Computed values

We ran r2SCAN+rVV10 on BiAlSe2 (R-3m, no. 166) and found that its magnetic moment is 0.00 μB/formula unit.